Computed values

Calculations on Ca3Ga2P4 in C2/c with DFT (r2SCAN) yield a strongest Raman line of 316 cm-1, a strongest Raman line percent of area of 34, a strongest Raman line efficiency of 1300 ×10⁻⁹ per cm per sr, a total Raman efficiency of 3800 ×10⁻⁹ per cm per sr and a mean electronic permittivity of 8.63. Calculations on Heusler ScPt2Al with DFT (r2SCAN) yield a strongest Raman line of 62 cm-1. With DFT (r2SCAN), we obtain for Ca2ZnN2 in I4/mmm a strongest Raman line of 690 cm-1, a strongest Raman line percent of area of 73, a strongest Raman line efficiency of 1500 ×10⁻⁹ per cm per sr, a total Raman efficiency of 2000 ×10⁻⁹ per cm per sr and a mean electronic permittivity of 5.73. With DFT (r2SCAN), we obtain for lanthanum calcium borate in C2 a strongest Raman line of 119 cm-1, a strongest Raman line percent of area of 8, a strongest Raman line efficiency of 7.6 ×10⁻⁹ per cm per sr, a total Raman efficiency of 96 ×10⁻⁹ per cm per sr and a mean electronic permittivity of 2.96.